Computed values

Compound & Space group & Method & Result \\
\hline
cubic V$_{3}$Si & - & r²SCAN+D3 & unit cell volume (Z = 2) 100.4 Å³; volume per atom 12.55 Å³ \\
AlB2-type TiB$_{2}$ & - & PBEsol & unit cell volume 25.15 Å³; number of atoms in the cell 3 \\
Zn$_{4}$SeTe$_{2}$S & Cm, No. 8 & optB88-vdW & cell volume V 402.7 Å³; number of atoms in the cell 16; volume per atom 25.17 Å³ \\
Sn3GeSi2N8 & Pm & SevenNet-0 (machine-learned potential) & volume of the unit cell 198.2 Å³; number of formula units Z 1 \\
Ti$_{2}$CoPd$_{2}$Si$_{4}$ & P$\bar{3}$m1, No. 164 & MACE-MPA-0 (machine-learned potential) & unit-cell volume (Z = 1) 142.1 Å³; volume per atom 15.79 Å³ \\
InVSe2 & P-6m2 & PBEsol & volume of the unit cell (4 atoms) 83.52 Å³ \\
SiCCl$_{3}$F$_{3}$ & C2/m, No. 12 & r²SCAN+D4 & volume of the conventional unit cell (Z = 4) 665.0 Å³ \\
MgF$_{2}$ & P6$_{3}$/mmc, No. 194 & PET-OMat-S (machine-learned potential) & volume of the conventional unit cell 81.19 Å³; number of formula units Z 2 \\
NdNiCd$_{4}$ & Cmcm, No. 63 & PBE & conventional cell volume (24 atoms) 537.1 Å³ \\
K$_{2}$SrBe$_{2}$F$_{8}$ & R$\bar{3}$m, No. 166 & r²SCAN & unit cell volume (hexagonal axes, Z = 3) 509.4 Å³ \\
Ag2ZnSiTe4 & I-4 & HSE06 & cell volume V (Z = 2) 481.9 Å³; volume per atom 30.12 Å³ \\
Na$_{2}$LiSb & P6$_{3}$/mmc, No. 194 & LDA & volume of the conventional unit cell 193.3 Å³; number of formula units Z 2; volume per atom 24.16 Å³ \\
Zr$_{6}$C$_{5}$ & C2/m, No. 12 & PBEsol & volume of the conventional unit cell (22 atoms) 305.7 Å³; volume per atom 13.89 Å³ \\
Cs$_{3}$Au$_{7}$ & Cmmm, No. 65 & r²SCAN+rVV10 & unit cell volume 564.4 Å³; number of formula units Z 2 \\
Zn$_{2}$Hg$_{2}$SeS$_{2}$Te & Pm, No. 6 & PET-OMat-S (machine-learned potential) & conventional cell volume 212.9 Å³; number of formula units Z 1 \\
ScAl2Si & I4/mmm & HISS+SOC & volume of the conventional unit cell 132.5 Å³; number of atoms in the cell 8 \\